Simulation summary

With DFT-r2SCAN, we obtain for Zr5TiRh6 in C2/m an interband ε2 at 3 eV of 16 and an interband ε2 at 5 eV of 13.
Calculations on PdRb2C2 in P-3m1, No. 164 with r2SCAN with spin–orbit coupling yield a spin splitting ΔEVB of 0.00 meV, a linear spin-splitting coefficient for holes of 0.00 eV Å, a spin-splitting energy ΔE (CB) of 0.00 meV and a conduction-band spin-splitting constant α of 0.00 eV Å.
Calculations on Sc4WRu5 in P4/mmm with DFT-r2SCAN yield a reflectance at 450 nm of 48 %, a reflectance at 550 nm of 49 %, a reflectance at 633 nm of 56 % and a reflectance at 650 nm of 55 %.
Calculations on CaAlSiO4F in C2/c with DFT-r2SCAN yield a maximum polar-mode LO frequency ωLO of 1034 cm^-1.
With DFT-r2SCAN, we obtain for AlGa4Zn3Ca2 in P-4m2, No. 115 an average interband ε₂ between 800 and 2500 nm of 20.
With DFT-r2SCAN, we obtain for CuNa2P in Cmcm, No. 63 an average longitudinal optical (LO) phonon energy of 27 meV.
Calculations on Ni3Y2 in Cmce, No. 64 with DFT-r2SCAN yield an interband ε2 at 3 eV of 12 and an interband ε2 at 5 eV of 5.5.
With r2SCAN+rVV10, we obtain for C11H9F2N3O in P-1, No. 2 an energy above the ground-state hull of 327 meV atom⁻¹, a cohesive energy of 5.03 eV/atom and a theoretical density of 1.59 g cm⁻³.